Task: estimate the GGA-PBEsol result for Pd<sub>3</sub>Cu<sub>4</sub> in #69 (remark: doubtful: it relaxed to a cell whose proportions differ from the given one's by over 8%).
Answer: unit cell volume (Z = 4) 357.2 Å³

Task: estimate the r²SCAN result for Sc2ZnIn2 in Amm2.
Answer: unit cell volume (Z = 2) 208.3 Å³